First-principles data

r2SCAN+rVV10 predicts that Th3RuTe2 [Cmcm] has a volume of the unit cell of 657.4 Å³, a number of atoms in the cell of 24 and a volume per atom of 27.39 Å³. PET-OMAD-S (machine-learned potential) gives SiC7 [Cm] a volume of the unit cell of 109.0 Å³ and a number of atoms in the cell of 16.